crystal  space group  functional  remark  result
Na2SnO6H6  P-3, no. 147  r2SCAN+rVV10  -  unit-cell volume (Z = 1) 137.0 Å³; volume per atom 9.130 Å³
Sr4Be6AlSi  P-6m2  r2SCAN+rVV10  -  volume of the unit cell 265.9 Å³; number of atoms in the cell 12
Ru2HfP2  I4/mmm, no. 139  DFT (PBEsol)  -  cell volume (Z = 2) 142.9 Å³; volume per atom 14.29 Å³
AlNi2Mg  P4/mmm, no. 123  DFT (PBEsol)  -  cell volume V (Z = 1) 50.81 Å³
α-MnAs  P63/mmc  DFT (PBE)  -  conventional cell volume 63.80 Å³; number of formula units Z 2
In2Zn2CdO6  R3m, no. 160  HSE06 hybrid DFT  -  conventional cell volume (hexagonal axes, 33 atoms) 444.3 Å³
CsNbO3  R3m  DFT (PBEsol)  -  unit cell volume (hexagonal axes, Z = 3) 222.0 Å³; volume per atom 14.80 Å³
In2AuTi  P4/mmm, no. 123  rev-vdW-DF2  -  unit-cell volume (Z = 1) 77.63 Å³; volume per atom 19.41 Å³
NbHf4Mg3N8  P-4m2, no. 115  r2SCAN meta-GGA  -  cell volume V 176.8 Å³; number of formula units Z 1
Co2NiCaO6  Cmcm, no. 63  r2SCAN+rVV10  -  cell volume V 436.4 Å³; number of formula units Z 4
Zr2RuNiBi2  I-42d  SevenNet-0 (machine-learned potential)  -  cell volume V 521.9 Å³; number of formula units Z 4; volume per atom 21.74 Å³
Ga2FeSc  Pnma, no. 62  r2SCAN meta-GGA  -  volume of the unit cell 257.8 Å³; number of formula units Z 4
Al2MgS4  I-4, no. 82  r2SCAN meta-GGA  -  volume of the unit cell (14 atoms) 310.0 Å³
Pb2SSe  Pmm2  PET-OMAD-S (machine-learned potential)  doubtful  conventional cell volume 108.4 Å³; number of formula units Z 1; volume per atom 27.11 Å³
HgKCsCl4  Ama2, no. 40  r2SCAN+rVV10  -  volume of the unit cell 960.4 Å³; number of formula units Z 4
ScNiZnAl  Imm2  PET-OMat-S (machine-learned potential)  -  conventional cell volume 119.4 Å³; number of formula units Z 2
Sn3PbS4  Pm-3m  r2SCAN meta-GGA  -  conventional cell volume 200.5 Å³; number of formula units Z 1; volume per atom 25.07 Å³
LaNO4  I4_1/amd, no. 141  DFT (PBE)  -  cell volume 303.5 Å³; number of formula units Z 4
Al3BaSi  I4mm, no. 107  r2SCAN meta-GGA  doubtful: two programs disagree under PBEsol  unit-cell volume (10 atoms) 225.0 Å³; volume per atom 22.50 Å³
K2Si2O5  I4/m, no. 87  r2SCAN meta-GGA  -  volume of the unit cell 1206 Å³; number of atoms in the cell 72; volume per atom 16.75 Å³
Mn2K3Ge2O8  C2, no. 5  DFT (PBE)  -  cell volume V 521.1 Å³; number of atoms in the cell 30
Ni4GdB  P6/mmm, no. 191  PBE+U  -  unit cell volume 150.7 Å³; number of formula units Z 2; volume per atom 12.56 Å³
CaBiMn2O6  P21/m  r2SCAN meta-GGA  -  volume of the conventional unit cell 221.8 Å³; number of atoms in the cell 20
MoRe3O12  Im-3m, no. 229  DFT (PBE)  -  volume of the conventional unit cell (Z = 2) 438.7 Å³; volume per atom 13.71 Å³